## Rb6H2ICl3 (C2/m, No. 12)
HSE06 results
calculated E_g^dir: 4.49 eV
calculated band gap including spin-orbit coupling: 4.41 eV
calculated minimum vertical band gap in the presence of SOC: 4.48 eV

## Y2FeCrO6 (P21/c, No. 14)
HSE06 results
calculated E_g^dir: 3.53 eV

## K3Nb2AsSe11 (Cc, No. 9), on the r2SCAN+rVV10 structure
GLLB-SC results
calculated E_g^dir: 2.22 eV

## Na2ZnSbH (P21/m)
HSE06 results
calculated E_g^dir: 2.29 eV
calculated band gap including spin-orbit coupling: 1.83 eV
calculated minimum vertical band gap in the presence of SOC: 2.27 eV